Calculated properties

r²SCAN gives LiLuMg18Se16S4 [P3m1] (gap: G0W0, wavelength: 589, thickness: 500) a theoretical E<sub>P</sub> at the smallest direct gap of 0.02 eV.
r²SCAN gives TlNdSe<sub>2</sub> [R-3m, #166] (gap: HSE06, wavelength: 589, thickness: 500) (remark: 4f levels left out) a theoretical E<sub>P</sub> at the smallest direct gap of 0.87 eV.